We ran r2SCAN+D3(BJ) on Mo1 S3 Se1 Ta1 (Cm, #8) and found that its cell volume V is 229.7 Å³ and its number of atoms in the cell is 12.

When Rb2LiVS4 (Fddd) is calculated with PBE, the unit-cell volume is 1875 Å³, the number of atoms in the cell is 64 and the volume per atom is 29.29 Å³.

We ran PET-OMat-S (machine-learned potential) on Co1 Ga1 Sc2 (P4/mmm, #123) and found that its unit cell volume is 68.61 Å³ and its number of atoms in the cell is 4.

We ran PET-MAD-S 1.6 (machine-learned potential) on Ga4 N3 P1 (R3m, #160) and found that its unit cell volume (hexagonal axes, 24 atoms) is 318.2 Å³ and its volume per atom is 13.26 Å³.